DFT results

1. Pb2(HF2)(PF6)F2 (space group P-1): r²SCAN+rVV10 theoretical min. direct gap 6.05 eV, theoretical E_gap with SO coupling 5.39 eV
2. half-Heusler ScNiBi (space group F-43m): GW (G₀W₀@HSE06) theoretical min. direct gap 1.29 eV, quasiparticle renormalization factor Z at the VBM 0.76, QP weight at the CBM 0.74, theoretical smallest same-k valence-to-conduction gap with SOC 0.97 eV
3. C17H14NOP (space group P-1): DFT-HSE06 theoretical min. direct gap 3.68 eV, theoretical E_gap with SO coupling 3.64 eV
4. Na2InSbCl6 (space group R3): DFT-HSE06 theoretical min. direct gap 3.55 eV, theoretical E_gap with SO coupling 3.19 eV, theoretical smallest same-k valence-to-conduction gap with SOC 3.23 eV